1. film of CuAlSe2 (110) on AlGaAs2 (100) [zincblende (110)]: r2SCAN+rVV10 ideal work of separation (W_sep) 1.53 J/m2, closest atomic contact across the interface 2.34 Å, interface dipole 0.0940 eV
2. ordered Zr2Ga2.5Al0.5 (space group #83): r2SCAN bulk modulus K 104 GPa